Calculated properties

Calculations on trigonal Li₅Nb₅WO₁₈ (space group P3) with r2SCANh yield a calculated energy gap of 4.15 eV.